Al1 Cu1 Ti2 (P4/mmm, No. 123) / vdW-DF / conventional cell volume (Z = 1) 63.32 Å³ / volume per atom 15.83 Å³
Al1 Ru1 W2 (I4/mmm, No. 139) / PBEsol / unit-cell volume (8 atoms) 117.6 Å³ / volume per atom 14.70 Å³
Nb6 V7 (R-3m, No. 166) / PBEsol / cell volume (hexagonal axes, Z = 3) 597.8 Å³ / volume per atom 15.33 Å³
ZrSiC2 (P3m1) / LDA / volume of the unit cell 52.13 Å³ / number of formula units Z 1
cristobalite-like boron orthophosphate / LDA / unit-cell volume (12 atoms) 122.9 Å³
Si1 Sn1 (P-3m1, No. 164) / GFN1-xTB (tight binding) / volume of the conventional unit cell 105.4 Å³ / number of formula units Z 2
Cd3TeO6 (R3) / HSE06 / unit-cell volume (hexagonal axes, 30 atoms) 388.2 Å³
Ni1 Ti1 Zn2 (F-43m, No. 216) / r²SCAN / volume of the conventional unit cell 210.1 Å³ / number of atoms in the cell 16 / volume per atom 13.13 Å³
Ge1 Si1 Ti2 (Pmmm, No. 47) / LDA / unit cell volume 58.17 Å³ / number of formula units Z 1
La3Pd4Ga4 (Immm) / r²SCAN / volume of the conventional unit cell 452.1 Å³ / number of formula units Z 2 / volume per atom 20.55 Å³
ZrCu4Zn5 (P4/mmm) / r²SCAN / conventional cell volume 136.0 Å³ / number of atoms in the cell 10
rock-salt sodium bromide / PET-OMAD-S (machine-learned potential) / unit cell volume (Z = 4) 208.9 Å³ / volume per atom 26.11 Å³
Ba2C2Te (C2/m) / r²SCAN+D3(BJ)-ATM / cell volume V (Z = 2) 310.0 Å³
As1 Bi1 Hf1 (P4/nmm, No. 129) / PET-OMat-S (machine-learned potential) / cell volume (6 atoms) 145.5 Å³
CuScO2 (P4/mmm) / MACE-MPA-0 (machine-learned potential) / unit cell volume 42.46 Å³ / number of formula units Z 1
N2 Sc1 Ta1 (P63/mmc, No. 194) / MACE-MPA-0 (machine-learned potential) / unit-cell volume (8 atoms) 86.70 Å³
S6 Sn1 Ti1 Zr1 (Cm, No. 8) / HSE06+D3(BJ) / volume of the conventional unit cell 371.1 Å³ / number of atoms in the cell 18
Rh1 Ru7 (Amm2, No. 38) / PBEsol / cell volume V 213.3 Å³ / number of formula units Z 2 / volume per atom 13.33 Å³
thorium(IV) carbide (ThC) (P3m1, No. 156) / r²SCAN / volume of the conventional unit cell 192.7 Å³ / number of formula units Z 5
Ag2 Cu2 Rh1 (C2/m, No. 12) / MACE-MPA-0 (machine-learned potential) / unit cell volume (Z = 2) 149.3 Å³ / volume per atom 14.93 Å³
Nb1 S3 Se4 Te1 W3 (Cm, No. 8) / LDA / unit cell volume (Z = 2) 473.9 Å³ / volume per atom 19.75 Å³
O6 Ra2 Sn1 Zr1 (Fm-3m, No. 225) / HISS+SOC / unit-cell volume 583.1 Å³ / number of atoms in the cell 40
Ga1 In1 S3 (R-3, No. 148) / PET-MAD-S 1.6 (machine-learned potential) / conventional cell volume (hexagonal axes) 604.5 Å³ / number of formula units Z 6 / volume per atom 20.15 Å³
O8 Si3 Ti1 (C2, No. 5) / PBE / unit cell volume 398.2 Å³ / number of atoms in the cell 24